Task: estimate the r2SCAN result for tetragonal Sr2Pt4BiAs3 in P-4m2.
Answer: width of the energy range where the principal components of Re ε differ in sign 0.00 eV and interband ε_2 averaged over 800–2500 nm 31

Task: estimate the r2SCAN result for Mg3Pd2Zn3 in Cmcm.
Answer: width of the energy range where the principal components of Re ε differ in sign 0.00 eV and interband ε_2 averaged over 800–2500 nm 47

Q: What does r2SCAN give for trigonal BaAu2Ga2Sn in P-3m1?
A: The width of the energy range where the principal components of Re ε differ in sign is 0.00 eV and the interband ε_2 averaged over 800–2500 nm is 46.

Task: estimate the r2SCAN result for tetragonal Y5Ir4Sn in P4/mmm.
Answer: width of the energy range where the principal components of Re ε differ in sign 0.00 eV and interband ε_2 averaged over 800–2500 nm 49

Q: What does r2SCAN give for tetragonal La2Cu2In in P4/mbm?
A: The width of the energy range where the principal components of Re ε differ in sign is 0.00 eV and the interband ε_2 averaged over 800–2500 nm is 39.

Q: What does r2SCAN give for tetragonal Ca2Pt4Ga3Sn in P-4m2?
A: The width of the energy range where the principal components of Re ε differ in sign is 0.00 eV and the interband ε_2 averaged over 800–2500 nm is 45.

Q: What does r2SCAN give for Sc5Pd2Pt5 in C2/m?
A: The width of the energy range where the principal components of Re ε differ in sign is 0.00 eV and the interband ε_2 averaged over 800–2500 nm is 44.

Task: estimate the r2SCAN result for orthorhombic Nb5Rh in Cmmm.
Answer: width of the energy range where the principal components of Re ε differ in sign 0.00 eV and interband ε_2 averaged over 800–2500 nm 67